Simulation summary

r2SCAN run on MoFe2B4 (space group Immm) finished: mean Mo Bader volume = 11.0 Å³, mean Fe Bader volume = 9.1 Å³, mean B Bader volume = 7.3 Å³